| Compound | Space group | Functional | Result |
|---|---|---|---|
| monoclinic CaYGaGeO6 | P2_1 | r2SCAN+rVV10 | magnetic moment 0.0 μB/atom |
| triclinic C10H18N2O2 | P-1 | r2SCAN+rVV10 | energy above hull 214 meV/atom; cohesive energy 4.36 eV/atom; density 1.21 g/cm³ |
| HfZr2Si2 | P3m1 | DFT (r2SCAN) | density 6.366 g/cm³; mean distance to the nearest neighbour 2.606 Å; lattice constant a 3.714 Å; lattice constant c 18.21 Å; mean distance from the Si site to its 6 nearest neighbours 2.628 Å |
| trigonal TlCrMo2O8 | P-3m1 | r2SCAN+U | formation energy -1.9 eV/atom |